DFT results

Q: What does DFT-r2SCAN give for rhombohedral Sr3CaRhO6 (space group R-3c, rhombohedral)?
A: The vib. free energy (50 K) is 53 meV per atom, the vib. free energy (100 K) is 52 meV per atom, the vib. free energy (200 K) is 41 meV per atom, the vib. free energy (298 K) is 22 meV per atom, the vib. free energy (600 K) is -76 meV per atom and the vib. free energy (1000 K) is -263 meV per atom.

Q: What does DFT-r2SCAN give for CuMgP4O12 (space group C2/c)?
A: The vib. free energy (50 K) is 98 meV per atom, the vib. free energy (100 K) is 97 meV per atom, the vib. free energy (200 K) is 90 meV per atom, the vib. free energy (298 K) is 77 meV per atom, the vib. free energy (600 K) is 8 meV per atom and the vib. free energy (1000 K) is -135 meV per atom.

Task: estimate the r2SCAN+U result for glaserite-type Na3Fe(PO4)2.
Answer: vib. free energy (50 K) 80 meV per atom, vib. free energy (100 K) 79 meV per atom, vib. free energy (200 K) 70 meV per atom, vib. free energy (298 K) 54 meV per atom, vib. free energy (600 K) -29 meV per atom and vib. free energy (1000 K) -191 meV per atom

Q: What does DFT-r2SCAN give for orthorhombic sodium chromate(VI) (space group Cmcm, orthorhombic)?
A: The vib. free energy (50 K) is 66 meV per atom, the vib. free energy (100 K) is 64 meV per atom, the vib. free energy (200 K) is 51 meV per atom, the vib. free energy (298 K) is 29 meV per atom, the vib. free energy (600 K) is -71 meV per atom and the vib. free energy (1000 K) is -259 meV per atom.

Q: What does r2SCAN+rVV10 give for rhombohedral Rb4HgBi2 (space group R-3m, rhombohedral)?
A: The vib. free energy (50 K) is 7 meV per atom, the vib. free energy (100 K) is -7 meV per atom, the vib. free energy (200 K) is -50 meV per atom, the vib. free energy (298 K) is -106 meV per atom, the vib. free energy (600 K) is -323 meV per atom and the vib. free energy (1000 K) is -670 meV per atom.

Task: estimate the r2SCAN+rVV10 result for köttigite (Zn3(AsO4)2·8H2O).
Answer: vib. free energy (50 K) 177 meV per atom, vib. free energy (100 K) 176 meV per atom, vib. free energy (200 K) 170 meV per atom, vib. free energy (298 K) 159 meV per atom, vib. free energy (600 K) 99 meV per atom and vib. free energy (1000 K) -22 meV per atom

Task: estimate the DFT-r2SCAN result for hexagonal CaMg2 (space group P63/mmc, hexagonal).
Answer: vib. free energy (50 K) 29 meV per atom, vib. free energy (100 K) 26 meV per atom, vib. free energy (200 K) 7 meV per atom, vib. free energy (298 K) -22 meV per atom, vib. free energy (600 K) -156 meV per atom and vib. free energy (1000 K) -393 meV per atom